AlIn$_3$As$_2$Sb$_2$ in P3m1, (11$\bar{2}$0) face, 8.8 Å film by HISS+SOC -> calculated smallest direct gap 1.739 eV
ThCr2Si2-type NdIr₂Si₂, neutral Nd-site vacancy (V_{Nd}), Nd-rich by r2SCAN meta-GGA -> formation energy 4.32 eV